Formula; Symmetry; System; Functional; Result; measured
VOF; P2_1/c, No. 14; -; r2SCAN+U; "density 4.31 g/cm³; energy above competing phases 17 meV/atom"; VOF (rutile, P42/mnm): density = 4.41 g/cm³ (X-ray density, X-ray cell)
NaZnP; P6_3/mmc, No. 194; -; r2SCAN+rVV10; "density 3.38 g/cm³; energy above competing phases -104 meV/atom; cohesive energy 2.66 eV/atom"; -
TaCo3; R-3m, No. 166; -; r2SCAN; "density 12.54 g/cm³; cohesive energy 5.62 eV/atom; states at Fermi level 0.67 per eV per atom"; TaCo3 (α, Cu3Au type, Pm-3m): density = 12.25 g/cm³ (X-ray density, metastable phase, X-ray diffraction)
α-PdCl2; -; -; r2SCAN+rVV10; "density 4.38 g/cm³; cohesive energy 3.03 eV/atom"; "density = 4 g/cm³ (orthorhombic, 291 K); PdCl2 (phase not stated): cohesive energy = 2.83 eV per atom (heats of formation)"
AlCrO3; R3c; -; PBE; "density 4.51 g/cm³; cohesive energy 5.83 eV/atom"; -
Hf3TaSn2B4; P3m1, No. 156; -; PBEsol; "density 11.80 g/cm³; states at Fermi level 0.29 per eV per atom"; -
Zr4C3O; Pm-3m, No. 221; -; r2SCAN; "density 6.78 g/cm³; energy above competing phases 42 meV/atom; cohesive energy 7.55 eV/atom; states at Fermi level 0.24 per eV per atom"; -
NaIn(TeO3)2; Pbca; -; r2SCAN+rVV10; "density 5.49 g/cm³; energy above competing phases 4 meV/atom; cohesive energy 4.10 eV/atom"; -
ThReB4; Cmmm; -; r2SCAN; "density 11.46 g/cm³; energy above competing phases -16 meV/atom; cohesive energy 6.96 eV/atom; states at Fermi level 0.21 per eV per atom"; -
MgMn4Al8; I4/mmm, No. 139; -; r2SCAN; "density 3.88 g/cm³; cohesive energy 3.54 eV/atom; states at Fermi level 0.37 per eV per atom"; -
Li2MnF4; I4/mmm, No. 139; -; r2SCAN+U; "density 3.20 g/cm³; energy above competing phases 83 meV/atom"; -
Ba2CuOsO6; I4/mmm; -; r2SCAN; "density 7.78 g/cm³; states at Fermi level 0.60 per eV per atom"; -
Ta4HgSe2; I4/mmm; -; r2SCAN+rVV10; "density 12.74 g/cm³; energy above competing phases 7 meV/atom; cohesive energy 6.09 eV/atom; states at Fermi level 0.57 per eV per atom"; -
fluorite-type PtGa2; -; (110) biaxial strain, ε = -2%; PBEsol; "density 10.87 g/cm³; mean distance to the nearest neighbour 2.540 Å; shortest distance from Pt to its first shell of neighbours 2.540 Å; longest distance from Pt to its first shell of neighbours 2.565 Å; strain normal to the (110) plane 2.478 %"; -
LiZnBO3; C222_1, No. 20; -; r2SCAN; "density 4.20 g/cm³; cohesive energy 5.16 eV/atom"; -
BiF3; Pmmn, No. 59; -; r2SCAN; "density 8.76 g/cm³; energy above competing phases 84 meV/atom; cohesive energy 3.76 eV/atom"; "BiF3 (cubic, Fm-3m): density = 8.3 g/cm³ (298 K); BiF3 (phase not stated): cohesive energy = 3.47 eV per atom (heats of formation)"
Be2Al2O5; C222_1, No. 20; -; r2SCAN; "density 3.53 g/cm³; energy above competing phases 150 meV/atom; cohesive energy 6.25 eV/atom"; -
HgZn2Cl6; C222; -; r2SCAN+rVV10; "density 3.95 g/cm³; cohesive energy 2.53 eV/atom"; -
NaAlSeS; Cc, No. 9; -; r2SCAN; "density 2.76 g/cm³; energy above competing phases 0 meV/atom; cohesive energy 3.86 eV/atom"; -
Mn3GeC; Pm-3m, No. 221; -; r2SCAN; "density 6.48 g/cm³; energy above competing phases 43 meV/atom; cohesive energy 4.33 eV/atom; states at Fermi level 0.67 per eV per atom"; -
VZn3; Pm-3m, No. 221; -; PBE; "density 7.34 g/cm³; energy above competing phases -22 meV/atom; cohesive energy 2.23 eV/atom; states at Fermi level 0.49 per eV per atom"; -
CsNiSb; Pnma, No. 62; -; r2SCAN; "density 4.91 g/cm³; energy above competing phases 93 meV/atom; cohesive energy 2.94 eV/atom; states at Fermi level 0.38 per eV per atom"; -
MgAl2CS2; P-3m1; -; PBE; "density 2.68 g/cm³; energy above competing phases 272 meV/atom; cohesive energy 4.28 eV/atom"; -
BiGaTeO6; P312, No. 149; -; r2SCAN; "density 7.21 g/cm³; energy above competing phases -19 meV/atom; cohesive energy 4.20 eV/atom"; -
Y2BiO2; I4/mmm, No. 139; -; PBE; "density 6.78 g/cm³; energy above competing phases -62 meV/atom; cohesive energy 6.12 eV/atom; states at Fermi level 0.13 per eV per atom"; -
Li2SrMg3; P6/mmm; -; r2SCAN; "density 1.78 g/cm³; energy above competing phases 34 meV/atom; cohesive energy 1.72 eV/atom; states at Fermi level 0.70 per eV per atom"; -
AgI7Br2; C2; -; r2SCAN+rVV10; density 5.24 g/cm³; -
PbO; R3m, No. 160; -; r2SCAN+rVV10; "density 10.10 g/cm³; energy above competing phases 200 meV/atom; cohesive energy 4.05 eV/atom"; "PbO (phase not stated): cohesive energy = 661.5 kJ/mol (standard enthalpy of atomisation at 298 K); PbO (tetragonal, P4/nmm): density = 9.355 g/cm³"
SrMoO3; P-1, No. 2; -; r2SCAN+U; "density 5.99 g/cm³; energy above competing phases -37 meV/atom"; SrMoO3 (perovskite, Pm-3m): density = 6.12 g/cm³ (from unit-cell volume)
Cs2Cu4ClF11; P2_1, No. 4; -; r2SCAN; "density 4.53 g/cm³; energy above competing phases 28 meV/atom; cohesive energy 3.57 eV/atom"; -
TaVFe2Sb2; P-4m2, No. 115; -; r2SCAN; "density 9.65 g/cm³; energy above competing phases 41 meV/atom; cohesive energy 4.65 eV/atom"; -
W2ReAlSi5; I4mm, No. 107; -; r2SCAN; "density 9.90 g/cm³; energy above competing phases 14 meV/atom; cohesive energy 5.97 eV/atom; states at Fermi level 0.06 per eV per atom"; -